Simulation summary

AgZn4Ga3 [C2/m] by r2SCAN => elastic stiffness constant C44 5.4 GPa, elastic stiffness constant C55 27.0 GPa, elastic stiffness constant C66 2.9 GPa, elastic stiffness constant C15 -23.6 GPa, elastic stiffness constant C25 6.9 GPa, elastic stiffness constant C35 -32.1 GPa
hexagonal PbTe [P6_3/mmc, #194] by r2SCAN+rVV10 => elastic stiffness constant C11 56.2 GPa, elastic stiffness constant C12 34.0 GPa, elastic stiffness constant C13 28.6 GPa, elastic stiffness constant C33 96.0 GPa, elastic stiffness constant C44 25.1 GPa
monoclinic Sc5ZrP6 [C2/m, #12] by r2SCAN => elastic stiffness constant C44 89.3 GPa, elastic stiffness constant C55 89.0 GPa, elastic stiffness constant C66 75.3 GPa, elastic stiffness constant C15 -19.6 GPa, elastic stiffness constant C25 19.7 GPa, elastic stiffness constant C35 -0.1 GPa
La3Fe2In3 [C2/m] by r2SCAN => elastic stiffness constant C44 35.4 GPa, elastic stiffness constant C55 10.6 GPa, elastic stiffness constant C66 44.8 GPa, elastic stiffness constant C15 6.1 GPa, elastic stiffness constant C25 -1.2 GPa, elastic stiffness constant C35 -4.7 GPa
PrCoGe2 [Cmcm] by r2SCAN => elastic stiffness constant C44 63.5 GPa, elastic stiffness constant C55 49.2 GPa, elastic stiffness constant C66 59.8 GPa
rhombohedral KIrF6 [R-3, #148] by r2SCAN => elastic stiffness constant C15 0.4 GPa
CaAg2ZnF8 [P-1] by r2SCAN => elastic stiffness constant C45 7.3 GPa, elastic stiffness constant C46 -4.5 GPa, elastic stiffness constant C56 -6.6 GPa
tetragonal Sr2Ga5Ge3 [P-4m2, #115] by r2SCAN => elastic stiffness constant C11 77.2 GPa, elastic stiffness constant C12 63.6 GPa, elastic stiffness constant C13 31.4 GPa, elastic stiffness constant C33 102 GPa, elastic stiffness constant C44 35.6 GPa, elastic stiffness constant C66 19.4 GPa
monoclinic Zr2V2C3 [C2/m, #12] by r2SCAN => elastic stiffness constant C46 12.0 GPa
rhombohedral Sc4In3 [R-3, #148] by r2SCAN => elastic stiffness constant C15 17.8 GPa
tetragonal BaLa2S4 [I-42d, #122] by r2SCAN+rVV10 and r2SCAN => elastic stiffness constant C11 125 GPa, elastic stiffness constant C12 40.6 GPa, elastic stiffness constant C13 33.7 GPa, elastic stiffness constant C33 132 GPa, elastic stiffness constant C44 31.8 GPa, elastic stiffness constant C66 25.0 GPa
C2H2CaO4 [P43212] by r2SCAN+rVV10 => elastic stiffness constant C11 115 GPa, elastic stiffness constant C12 10.9 GPa, elastic stiffness constant C13 20.9 GPa, elastic stiffness constant C33 36.9 GPa, elastic stiffness constant C44 7.2 GPa, elastic stiffness constant C66 3.7 GPa
monoclinic Bi4InS7 [Cm, #8] by r2SCAN+rVV10 => elastic stiffness constant C11 67.3 GPa, elastic stiffness constant C12 44.1 GPa, elastic stiffness constant C13 30.3 GPa, elastic stiffness constant C22 58.8 GPa, elastic stiffness constant C23 30.0 GPa, elastic stiffness constant C33 64.9 GPa
monoclinic TaNbC [C2/m, #12] by r2SCAN => elastic stiffness constant C11 463 GPa, elastic stiffness constant C12 106 GPa, elastic stiffness constant C13 193 GPa, elastic stiffness constant C22 462 GPa, elastic stiffness constant C23 193 GPa, elastic stiffness constant C33 372 GPa
YScNi2 [P4/mmm] by r2SCAN => elastic stiffness constant C11 163 GPa, elastic stiffness constant C12 67.5 GPa, elastic stiffness constant C13 69.5 GPa, elastic stiffness constant C33 172 GPa, elastic stiffness constant C44 36.2 GPa, elastic stiffness constant C66 42.0 GPa
triclinic (NH4)2Cu2P6O18·8H2O [P-1, #2] by r2SCAN+rVV10 => elastic stiffness constant C45 1.8 GPa, elastic stiffness constant C46 -0.4 GPa, elastic stiffness constant C56 -0.5 GPa